1. triclinic Br8 Cs2 Hg2 Ni1 (P-1): r2SCAN+U+rVV10 volume of the unit cell 432.4 Å³, number of formula units Z 1, volume per atom 33.26 Å³
2. rhombohedral O8 Sr3 Ta2 (R-3m): r²SCAN volume of the unit cell (hexagonal axes, 39 atoms) 613.3 Å³, volume per atom 15.73 Å³
3. monoclinic C6 Nb3 Ta1 V2 (C2/m): PET-OMAD-S (machine-learned potential) volume of the unit cell (24 atoms) 247.5 Å³
4. rhombohedral Cd1 H6 Pt1 (R-3): PBE volume of the unit cell (hexagonal axes) 230.0 Å³, number of atoms in the cell 24
5. trigonal Al1 In1 N1 Sb1 (P3m1): r²SCAN volume of the unit cell 86.53 Å³, number of atoms in the cell 4
6. tetragonal Ag2 Bi1 O4 (I41/a): HSE06 volume of the unit cell 371.0 Å³, number of formula units Z 4
7. Ruddlesden-Popper Ba2PbO4 (I4/mmm): r2SCAN+rVV10 volume of the unit cell 246.1 Å³, number of atoms in the cell 14, volume per atom 17.58 Å³
8. orthorhombic Pb4 S3 Se1 (Pmmm): r²SCAN volume of the unit cell 219.0 Å³, number of atoms in the cell 8
9. orthorhombic Co1 Si2 (Cmce): PBEsol volume of the unit cell (Z = 8) 294.6 Å³
10. AgZnAlSe3 (P1): PBEsol volume of the unit cell (6 atoms) 141.2 Å³
11. Sn2TiTe6 (P-3m1): HSE06+D3(BJ) volume of the unit cell 254.3 Å³, number of atoms in the cell 9
12. cubic Be4 S3 Se1 (P-43m): r2SCAN+rVV10 volume of the unit cell 120.3 Å³, number of formula units Z 1
13. orthorhombic Ag1 Ca6 Ga5 (Cmmm): MACE-MPA-0 (machine-learned potential) volume of the unit cell (Z = 2) 598.5 Å³
14. LaNi2As2 (P-3m1): AM05 volume of the unit cell 91.90 Å³, number of formula units Z 1
15. tetragonal Co2 Fe9 Pt1 (P4/mmm): r²SCAN volume of the unit cell (12 atoms) 144.0 Å³, volume per atom 12.00 Å³
16. orthorhombic Cd1 Mg6 Ni8 Zn1 (Cmmm): r²SCAN volume of the unit cell 431.3 Å³, number of formula units Z 2, volume per atom 13.48 Å³